Within r2SCAN with HSE06 band edges, the O self-interstitial (O_{i}) in Ca2BiO6As (Cmc21) (remark: further charges may be stable) is found to have an unpaired electron count at charge +1 of 1, an unpaired electron count at charge 0 of 0.00 and an unpaired electron count at charge -2 of 0.00.
F on S's site in AgNiSbS3 (P212121) (site 4a at 0.16 0.12 0.91) was studied in r2SCAN with HSE06 band edges, where its unpaired electron count at charge +1 equals 0.00, its unpaired electron count at charge 0 equals 1 and its unpaired electron count at charge -1 equals 0.00.
La on Ca's site in Ba2CaC6O6N6 (R-3) was studied in r2SCAN with HSE06 band edges (remark: further charges may be stable), where its unpaired electron count at charge +1 equals 0.00, its unpaired electron count at charge -1 equals 0.00, its unpaired electron count at charge -2 equals 1 and its unpaired electron count at charge -3 equals 0.00.
Within r2SCAN+rVV10 with HSE06 band edges, Te on Cd's site in MgCd4Te5 (R3m) (site 3a at 0 0 0.4) (remark: further charges may be stable) is found to have an unpaired electron count at charge +2 of 0.00, an unpaired electron count at charge +1 of 1, an unpaired electron count at charge 0 of 0.00 and an unpaired electron count at charge -2 of 0.00.
A Li substitutional on Sr (Li_{Sr}) in Zr3Sr2O8 (C2/m) was studied in r2SCAN with HSE06 band edges (remark: further charges may be stable), where its unpaired electron count at charge +1 equals 0.00, its unpaired electron count at charge 0 equals 1 and its unpaired electron count at charge -1 equals 0.00.
A Nb substitutional on Zr (Nb_{Zr}) in SnZrF6 (P2/c) was studied in r2SCAN+rVV10 with HSE06 band edges, where its unpaired electron count at charge +1 equals 0.00, its unpaired electron count at charge 0 equals 1 and its unpaired electron count at charge -1 equals 2.
A Sb substitutional on Sn (Sb_{Sn}) in SnCdAg2Se2S2 (Fmm2) was studied in r2SCAN+rVV10 with HSE06 band edges, where its unpaired electron count at charge +1 equals 0.00 and its unpaired electron count at charge 0 equals 1.
The O self-interstitial (O_{i}) in ZrGeO4 (zirconium germanate) (I41/a) was studied in r2SCAN with HSE06 band edges, where its unpaired electron count at charge +2 equals 0.00, its unpaired electron count at charge +1 equals 1, its unpaired electron count at charge 0 equals 0.00 and its unpaired electron count at charge -2 equals 0.00.